Simulation summary

Crystal & Symmetry & Functional & Result \\
\hline
SrCaSi & P4/nmm, tetragonal & r²SCAN & mean Bader atomic volume of strontium 24.3 Å³; mean Bader atomic volume of calcium 15.8 Å³; mean Bader atomic volume of silicon 53.9 Å³ \\
Zr$_{2}$SnSiTe$_{2}$ & P$\bar{4}$m2, tetragonal & r²SCAN & mean Bader atomic volume of zirconium 15.1 Å³; mean Bader atomic volume of tin 23.5 Å³; mean Bader atomic volume of silicon 21.7 Å³; mean Bader atomic volume of tellurium 30.7 Å³ \\
Zr(BH$_{4}$)$_{4}$ & P$\bar{4}$3m, cubic & r2SCAN+rVV10 & mean Bader atomic volume of zirconium 11.2 Å³; mean Bader atomic volume of boron 4.0 Å³; mean Bader atomic volume of hydrogen 10.3 Å³ \\
Hg$_{2}$AsCl & Pmma, orthorhombic & r2SCAN+rVV10 & mean Bader atomic volume of mercury 27.4 Å³; mean Bader atomic volume of arsenic 26.5 Å³; mean Bader atomic volume of chlorine 29.7 Å³ \\
SrCu$_{2}$GeSe$_{4}$ & Ama2, orthorhombic & r²SCAN & mean Bader atomic volume of strontium 19.9 Å³; mean Bader atomic volume of copper 15.1 Å³; mean Bader atomic volume of germanium 16.2 Å³; mean Bader atomic volume of selenium 31.1 Å³ \\
ordered In$_{0.5}$Al$_{0.5}$Sb & I$\bar{4}$2d, tetragonal & r2SCAN+rVV10 & mean Bader atomic volume of indium 27.0 Å³; mean Bader atomic volume of aluminum 10.3 Å³; mean Bader atomic volume of antimony 44.8 Å³ \\
FeSnCl4 & P21/c & r2SCAN+U+rVV10 & mean Bader atomic volume of iron 10.9 Å³; mean Bader atomic volume of tin 23.7 Å³; mean Bader atomic volume of chlorine 28.9 Å³ \\
SrNiIrSn$_{2}$ & I$\bar{4}$m2, tetragonal & r²SCAN & mean Bader atomic volume of strontium 19.2 Å³; mean Bader atomic volume of nickel 16.6 Å³; mean Bader atomic volume of iridium 26.1 Å³; mean Bader atomic volume of tin 24.6 Å³ \\
Ga$_{3}$Te$_{3}$I & Pnma, orthorhombic & r2SCAN+rVV10 & mean Bader atomic volume of gallium 18.4 Å³; mean Bader atomic volume of tellurium 41.0 Å³; mean Bader atomic volume of iodine 46.9 Å³ \\
Ba$_{8}$P$_{5}$I & I$\bar{4}$, tetragonal & r2SCAN+rVV10 & mean Bader atomic volume of barium 28.7 Å³; mean Bader atomic volume of phosphorus 40.8 Å³; mean Bader atomic volume of iodine 45.1 Å³ \\
RhPtGa4 & I41/amd & r²SCAN & mean Bader atomic volume of rhodium 20.5 Å³; mean Bader atomic volume of platinum 23.8 Å³; mean Bader atomic volume of gallium 14.5 Å³ \\
HfNbMoIr & F-43m & r²SCAN & mean Bader atomic volume of hafnium 12.6 Å³; mean Bader atomic volume of niobium 13.8 Å³; mean Bader atomic volume of molybdenum 18.1 Å³; mean Bader atomic volume of iridium 23.0 Å³ \\
KHgMnBr6 & P-31c & r2SCAN+U+rVV10 & mean Bader atomic volume of potassium 22.1 Å³; mean Bader atomic volume of mercury 20.8 Å³; mean Bader atomic volume of manganese 11.2 Å³; mean Bader atomic volume of bromine 38.6 Å³ \\
NaSr$_{2}$TeO$_{6}$ & P2$_{1}$/c, monoclinic & r²SCAN & mean Bader atomic volume of sodium 7.5 Å³; mean Bader atomic volume of strontium 16.9 Å³; mean Bader atomic volume of tellurium 8.2 Å³; mean Bader atomic volume of oxygen 15.1 Å³ \\
NiAuAs2 & P-3m1 & r²SCAN & mean Bader atomic volume of nickel 11.0 Å³; mean Bader atomic volume of gold 20.8 Å³; mean Bader atomic volume of arsenic 18.1 Å³ \\
Fr2Ba2(CO3)3 & I213 & r²SCAN & mean Bader atomic volume of francium 38.4 Å³; mean Bader atomic volume of barium 24.9 Å³; mean Bader atomic volume of carbon 3.1 Å³; mean Bader atomic volume of oxygen 16.7 Å³ \\